Calculated properties

We ran r2SCAN+D3(BJ)-ATM on Al2ZnGeO6 (space group R3) and found that its unit cell volume (hexagonal axes, Z = 3) is 271.4 Å³ and its volume per atom is 9.048 Å³.
When Pt5ScSb (space group P4/mmm) is calculated with DFT-r2SCAN, the cell volume (7 atoms) is 121.1 Å³.
When Zr3O (space group R-3c) is calculated with DFT-PBE, the unit cell volume (hexagonal axes, Z = 6) is 433.4 Å³.
When InScSe3 (space group P21/m) is calculated with DFT-r2SCAN, the unit-cell volume is 280.0 Å³ and the number of atoms in the cell is 10.
When Co2Cr (space group Cmcm) is calculated with PET-OMat-S (machine-learned potential), the conventional cell volume (Z = 4) is 127.6 Å³.
When Cs2Cd2SbBi (space group P4mm) is calculated with DFT-r2SCAN, the unit cell volume (6 atoms) is 229.3 Å³.
When ZrCu3LiTe4 (space group P-43m) is calculated with DFT-PBEsol, the cell volume is 227.0 Å³ and the number of formula units Z is 1.
We ran MACE-MPA-0 (machine-learned potential) on HfZr2Nb2C2N3 (space group Imm2) and found that its unit cell volume is 237.9 Å³ and its number of formula units Z is 2.
When KAgNO3F (space group Imm2) is calculated with DFT-r2SCAN, the unit cell volume is 418.6 Å³ and the number of atoms in the cell is 28.
When CaCN2 (space group R-3m) is calculated with DFT-PBEsol, the unit cell volume (hexagonal axes, Z = 3) is 171.7 Å³.
When NiMn2TiO6 (space group R-3) is calculated with r2SCAN+U, the unit cell volume (hexagonal axes, Z = 6) is 610.8 Å³.
We ran DFT-r2SCAN on AlMn3Ac4Si4B12 (space group C222) and found that its unit cell volume is 686.4 Å³, its number of formula units Z is 2 and its volume per atom is 14.30 Å³.
We ran DFT-r2SCAN on BiHfSc (space group P4/nmm) and found that its conventional cell volume (Z = 2) is 144.5 Å³.
When SnInMn (space group I4mm) is calculated with DFT-HSE06, the cell volume V is 138.2 Å³ and the number of formula units Z is 2.
We ran DFT-r2SCAN on scheelite-type TaNdO4 and found that its unit cell volume is 324.5 Å³ and its number of atoms in the cell is 24.
When Al5Ti (space group C2/m) is calculated with DFT-PBEsol, the unit cell volume is 193.1 Å³, the number of formula units Z is 2 and the volume per atom is 16.09 Å³.